First-principles data

Formula & Space group & Case & Method & Remark & Result \\
\hline
amorphous Si0.53Sr0.4Sc0.07O1.57 & - & - & a learned potential & - & density (d) 3.381 g/cc; total atomic number density 66.859 atoms/nm³; average cation coordination 5.285 \\
amorphous Sn0.42Zn0.27Al0.25Ga0.06O1.57 & - & - & r2SCAN+rVV10 & a learned potential made the glass; this method failed its lab check; its conductivities tend to be low & kAF (T = 300 K) 0.809 W/m-K; thermal diffusivity (300 K) 0.320 mm²/s \\
orthorhombic Tl4ICl3 & Cmmm & - & r2SCAN+rVV10 & - & chlorine 3p band centre (filled states only, valence band top at zero) -2.44 eV \\
orthorhombic CaW2O7 & Cmc2_1 & - & a learned potential, harmonic, on a structure that the potential relaxed and DFT didn't & - & wavenumber of the lowest-lying q = 0 optical phonon computed with an ML potential (negative for an unstable mode) -198 cm⁻¹; maximum phonon frequency at Γ from a machine-learned interatomic potential (no NAC) 1026 cm⁻¹; lowest cell-doubling zone-boundary phonon frequency (MLIP, imaginary modes shown as negative) -196 cm⁻¹; MLIP minimum phonon frequency ω_min (negative if imaginary, otherwise 0) -198 cm⁻¹; maximum phonon frequency (machine-learning potential) 1168 cm⁻¹ \\
Tl2HgNpI6 & R3 & - & r2SCAN+U & - & ΔE_hull 115 meV/atom; crystal density 5.33 g/cc \\
cubic NbCoCu4 & F-43m & +3% isotropic strain within the (001) plane & BEEF-vdW & doubtful: the average over energy may be far from the value at the Fermi level itself, and can even change the other way & D(E) averaged from about 0.2 eV below to about 0.2 eV above EF 0.403 states/eV per atom \\
monoclinic Hf2ON2 & C2/m & - & r2SCAN & - & ΔE_hull 70 meV/atom; cohesive energy Ec 7.43 eV atom⁻¹; crystal density 11.24 g/cc; SOC-corrected formation energy -2.396 eV atom⁻¹ \\
triclinic VRhMn2Se8 & P-1 & - & rev-vdW-DF2 & - & enthalpy of formation -0.48 eV atom⁻¹ \\